Computed values

DFT (PBE) gives ordered Hf₀.₅Ti₀.₅O₂ [F4̄3m, cubic] a cell volume V of 658.5 Å³, a number of atoms in the cell of 24 and a volume per atom of 27.44 Å³.

MACE-MPA-0 (machine-learned potential) gives ordered Hf₀.₂₅Zr₀.₇₅Se₂ [I4̄2m, tetragonal] a cell volume V (24 atoms) of 590.6 Å³ and a volume per atom of 24.61 Å³.

DFT (PBEsol) predicts that HfZrSr₂O₆ [I4/m, tetragonal] has a cell volume V of 272.1 Å³, a number of formula units Z of 2 and a volume per atom of 13.60 Å³.

DFT (r2SCAN) predicts that Sn₃Co₆MnZr₂ [Immm, orthorhombic] has a cell volume V (Z = 2) of 352.2 Å³.